Simulation summary

1. Cs2CdCrCl6 in P4_2/mnm: DFT (PBE) unit-cell volume (Z = 2) 585.8 Å³
2. Hf2SnSiO8 in Pmmm: DFT (PBEsol) cell volume (12 atoms) 135.3 Å³
3. PrPtSb in P-6m2: DFT (r2SCAN) conventional cell volume (Z = 1) 74.91 Å³
4. silica in C2/m: DFT (PBEsol) cell volume (24 atoms) 218.3 Å³
5. BaNb3O7N in Cm: hybrid DFT (HSE06) cell volume V 709.4 Å³, number of atoms in the cell 48, volume per atom 14.78 Å³
6. W6Ge in Cmcm: DFT (r2SCAN) unit cell volume 456.7 Å³, number of formula units Z 4
7. NbPt6Sn in P4/mmm: DFT (PBEsol) volume of the unit cell (8 atoms) 126.3 Å³
8. VIrSn in F-43m: rSCAN unit cell volume 221.1 Å³, number of formula units Z 4, volume per atom 18.43 Å³
9. C4Cl4S3 in P-1: PET-MAD-S 1.6+D3(BJ) (machine-learned potential) volume of the unit cell 461.9 Å³, number of formula units Z 2
10. Li6NI3 in Fm-3m: DFT (r2SCAN) unit-cell volume 871.2 Å³, number of atoms in the cell 40, volume per atom 21.78 Å³
11. hafnium tetrachloride in P2/c: PET-OMat-S+D3(BJ) (machine-learned potential) unit cell volume 274.1 Å³, number of formula units Z 2
12. Cs3RuBr7 in P4/mbm: r2SCAN+rVV10 unit cell volume (22 atoms) 798.6 Å³
13. rock-salt lithium bromide in Fm-3m: DFT (r2SCAN) volume of the unit cell 164.9 Å³, number of formula units Z 4
14. LiCeBi2 in P4/nmm: r2SCAN+rVV10 unit-cell volume (Z = 2) 219.2 Å³, volume per atom 27.40 Å³
15. InSb2SeS3Cl in P2/m: r2SCAN+rVV10 unit cell volume 373.3 Å³, number of formula units Z 2
16. In2Al2NSb3 in Amm2: DFT (r2SCAN) unit-cell volume 448.1 Å³, number of formula units Z 2
17. MgInAlTe4 in I-4: DFT (PBEsol) unit-cell volume (Z = 2) 458.4 Å³, volume per atom 32.74 Å³
18. BaMgPd2Cd2 in P-3m1: r2SCAN-L unit cell volume (6 atoms) 146.9 Å³
19. YCu3Ga2 in P6_3/mmc: DFT (PBEsol) volume of the conventional unit cell 188.3 Å³, number of atoms in the cell 12
20. Ga2TeSe2 in P1: hybrid DFT (HSE06) unit cell volume 277.8 Å³, number of atoms in the cell 10
21. HfMoSb4 in Cm: r2SCAN+rVV10 volume of the conventional unit cell (Z = 2) 273.8 Å³, volume per atom 22.82 Å³
22. Ta3W in Pm-3n: PET-MAD-S 1.6 (machine-learned potential) unit-cell volume (8 atoms) 141.1 Å³
23. marcasite-type ruthenium diphosphide in Pnnm: HSEsol unit-cell volume 84.18 Å³, number of formula units Z 2, volume per atom 14.03 Å³
24. barium tellurate in F-43m: DFT (PBEsol) volume of the conventional unit cell (24 atoms) 501.3 Å³